First-principles data

Crystal & Space group & experiment & Functional & Formation enthalpy [eV atom⁻¹] \\
\hline
LaF$_{3}$ & P6$_{3}$/m & LaF3 (P-3c1): formation enthalpy -405 kcal/mol (298 K) & r2SCAN & -4.46 \\
CeB$_{2}$C$_{2}$ & P4/mbm & - & r2SCAN & -0.52 \\
Cs$_{2}$Ag$_{3}$BH$_{4}$ & R3m & - & r2SCAN+rVV10 & -0.24 \\
SrBCF & Cmce & - & r2SCAN & -1.80 \\
Cs$_{2}$I & I4$_{1}$/amd & - & PBE & -0.99 \\
Ta$_{3}$Ru$_{2}$W & P4/mmm & - & MACE-MPA-0 (machine-learned potential) & -0.30 \\
Na$_{3}$AlF$_{6}$ & Fm$\bar{3}$m & Na3AlF6 (cryolite, P21/c): formation enthalpy -3309.5 kJ/mol (298 K) & r2SCAN+rVV10 & -3.36 \\
Ga6AlInP8 & Pm & - & PBE & -0.41 \\